First-principles data

At the r²SCAN level, Np2C3 [I-43d, No. 220] shows a maximum integrated spin magnetization within an atomic sphere of 3.00 μ_B, a mean spin splitting ⟨ΔEs⟩ of the filled bands (topmost 1 eV) of 0.021 eV, an average spin splitting in the lowest 1 eV of unoccupied states of 0.030 eV, a highest degree of spin polarisation of an electric current of 15 % and a stabilization energy of the best altermagnetic state over the best competing magnetic state of 3.2 meV per magnetic atom.